Within r²SCAN+U, Ni₂GeF₈ in C2/m is found to have a magnitude of e²qQ/h at the Ge site of 12.4 MHz and a highest Ge NQR frequency of 2.04 MHz.
MgMn5Ti(PO4)6 in P1 was studied in r²SCAN+U, where its magnitude of e²qQ/h at the Ti site equals 10.3 MHz and its highest Ti NQR frequency equals 2.17 MHz.
TmBi2O4Br in P4/mmm was studied in r2SCAN meta-GGA, where its magnitude of e²qQ/h at the O site equals 3.78 MHz and its highest O NQR frequency equals 1.01 MHz.
CsRb2RuF6 in Pmmn was studied in r2SCAN meta-GGA, where its magnitude of e²qQ/h at the Rb site equals 13.7 MHz, its highest Rb NQR frequency equals 7.01 MHz, its principal component of the electric field gradient at the ruthenium site equals -21.3 ×10²¹ V/m², its EFG asymmetry parameter η at the Ru site equals 0.12, its magnitude of e²qQ/h at the Ru site equals 236 MHz and its highest Ru NQR frequency equals 70.7 MHz.